At the r2SCAN+rVV10 level, Al3Si (space group No. 221) shows a magnetic moment of 0.00 μB per formula unit. At the PBEsol level, FeCu2Co2Pt4 (space group Cm) (remark: another spin order may be lower) shows a net magnetisation of 7.97 μB per formula unit. According to r²SCAN, MnCa2S3 (space group No. 164) (remark: not the ground state) has a magnetic moment of 5.00 μB per formula unit. According to r²SCAN, Na2W2O7 (space group Cmc21) has a net magnetic moment of 0.00 μB per formula unit. At the r²SCAN level, SnCo3Si (space group No. 38) (remark: the magnetic order is undecided) shows a total spin moment of 4.28 μB per formula unit. According to PBE+U, Fe2As3O10 (space group No. 11) has a magnetic moment per formula unit of 0.00 μB. At the r²SCAN level, RhLaGe (space group No. 14) shows a net magnetisation of 0.00 μB per formula unit. At the r2SCAN+U level, Ba2La2Co4O11 (space group Cmmm) shows a magnetic moment of 0.00 μB per formula unit. According to r²SCAN, Hg2CdZnS4 (space group I-42m) has a total spin moment of 0.00 μB/formula unit. At the r²SCAN level, PtCoBaP2 (space group No. 119) (remark: another spin order may be lower) shows a magnetic moment per formula unit of 1.59 μB. According to r²SCAN, V2NiPt9 (space group P4/mmm) has a magnetic moment of 1.69 μB per formula unit. At the r²SCAN level, YNb6Sn6 (space group P6/mmm) shows a total magnetic moment of 0.00 μB per formula unit.